Computed values

Q: What does r²SCAN+SOC give for trigonal LaFr₃Sb₂O₆ (P-3m1)?
A: The magnitude of the valence-band spin splitting is 0.00 meV, the valence-band spin-splitting coefficient α is 0.00 eV Å, the magnitude of the conduction-band spin splitting is 0.00 meV and the spin-splitting parameter α of the conduction band is 0.00 eV Å.

Task: estimate the r²SCAN+U result for CoAlIrO6 (P-31c).
Answer: total DOS at the Fermi energy calculated with SOC 0.19 per eV per atom

Q: What does r2SCAN give for the (001) surface of Na3Ca2BiO6 (Fddd) (14.9 Å film)?
A: The specific surface energy is 1.1 J/m^2.

Q: What does HSE06 give for orthorhombic Zn₄MgS₃Te₂ (Imm2)?
A: The minimum optical phonon frequency ω_min at the Γ point (imaginary modes negative) is 42.35 cm^-1.

Task: estimate the r²SCAN+SOC result for Sc4LiCu (Cmmm).
Answer: near-Fermi-level density of states (DOS, window half-width ≈ 0.2 eV) 0.934 states/eV per atom, maximum local spin moment 0.392 Bohr magnetons and highest atom-resolved orbital moment mL in absolute value 0.003 Bohr magnetons

Task: estimate the r²SCAN+SOC result for PtGe2Te2Se2 (C2/m) (remark: The undoped crystal's own electrons and holes change the coefficient by 10 μV/K or more up to 10¹⁸ per cm³ at 300 K, up to 10¹⁹ at 600 K and up to 10²⁰ at 900 K, and the second set's often at heavier doping and lower temperature too. Those values, of which some even have their sign reversed, hang on the gap, and on giving electrons and holes the same relaxation time. r2SCAN usually makes a gap too narrow. HSE06 gives these bands a gap of 0.40 eV).
Answer: S (undoped, highest-σ direction, 300 K) -102 μV/K, S (undoped, highest-σ direction, 600 K) -48 μV/K, S (undoped, highest-σ direction, 900 K) -38 μV/K, Seebeck coeff. (intrinsic, 2nd most conductive direction, 300 K) -94 μV/K, Seebeck coeff. (intrinsic, 2nd most conductive direction, 600 K) -19 μV/K and Seebeck coeff. (intrinsic, 2nd most conductive direction, 900 K) -1 μV/K

Q: What does r²SCAN+SOC give for electrons in Ca6ZrS8 (Fm-3m)?
A: The maximum PF/τ at 300 K is 12 ×10¹⁰ W/(m K² s), the maximum PF/τ at 600 K is 32 ×10¹⁰ W/(m K² s) and the maximum PF/τ at 900 K is 44 ×10¹⁰ W/(m K² s).

Q: What does r2SCAN give for orthorhombic Eu-Sn compound EuSn (Cmcm)?
A: The Vzz at the Eu nucleus is -3.23 ×10²¹ V/m², the Eu quadrupolar asymmetry parameter ηQ is 0.08, the magnitude of the Eu quadrupole coupling constant is 70.6 MHz, the Eu NQR frequency ν_NQR (highest line) is 21.2 MHz, the Vzz at the Sn nucleus is -17.3 ×10²¹ V/m² and the Sn quadrupolar asymmetry parameter ηQ is 0.51.